{"compound": "Au₂NaSe₄Ta", "space_group": "No. 111", "method": "r²SCAN", "density [g cm⁻³]": 5.76, "atomization energy per atom [eV per atom]": 3.87}